{"compound": "C22H12S4", "space_group": "C2/c", "method": "r2SCAN+rVV10", "energy above the convex hull [meV per atom]": 182, "E_coh per atom [eV per atom]": 5.44, "calculated density [g/cm³]": 1.58}
{"compound": "Cd2SnO4", "space_group": "Pbam", "method": "DD-r2SCANH", "calculated maximum gap around the Fermi energy [eV]": 2.850, "calculated E_gap (HOMO-LUMO) [eV]": 2.850}
{"compound": "Li3ScTi2Se6", "space_group": "C2/m", "method": "r2SCAN meta-GGA", "local magnetic moment on Sc [μB]": 0.05}
{"compound": "Rh10BP4", "space_group": "R-3m", "method": "r2SCAN meta-GGA", "ε1 at 633 nm": -2.9, "imaginary part of the dielectric function at 633 nm": 13}
{"compound": "AgPdInO4", "space_group": "Imma", "system": "absolute temperature 600 K", "method": "r2SCAN meta-GGA", "median MFP of heat-carrying phonons [nm]": 3.8, "median group velocity vg of the heat carriers [km/s]": 2.0, "τ_median of heat-conducting phonons [ps]": 2.2}
{"compound": "LiV6OF23", "space_group": "Cm", "method": "derived from the RPA on the spins' coupling (on r2SCAN+U's orbitals)", "RPA energy of the ferromagnetic state relative to the most stable antiparallel order [meV per magnetic atom]": 41}
{"compound": "AgCuHgSnTe4", "space_group": "I-4", "system": "absolute temperature 300 K", "method": "r2SCAN+rVV10", "median MFP of heat-carrying phonons [nm]": 100, "median group velocity vg of the heat carriers [km/s]": 1.5, "τ_median of heat-conducting phonons [ps]": 61}
{"compound": "RbPuCl6", "space_group": "P-31c", "method": "HSE06 hybrid DFT", "calculated minimum direct band gap [eV]": 2.37}